Q: What does r2SCAN+U give for ZnCr3(SO4)6 (R3)?
A: The incompressibility is 59 GPa.

Task: estimate the r2SCAN result for La₃Ni₃Al₂ (Pnma, orthorhombic).
Answer: electric field gradient Vzz at Al -2.40 ×10²¹ V/m², EFG asymmetry (Al) 0.53, magnitude of the Al quadrupole coupling constant 8.51 MHz and highest pure quadrupole resonance frequency of aluminum 2.43 MHz

Q: What does r2SCAN+rVV10 give for Cs₂Rb₃TlCl₆ (C2/m, monoclinic)?
A: The atomic volume is 36.6 A^3/atom.

Q: What does r2SCAN give for Ca₂Ag₂IrO₆ (C2/m, monoclinic) (remark: may be too low, without LO-TO splitting)?
A: The high-frequency edge of the phonon DOS is 690 cm-1.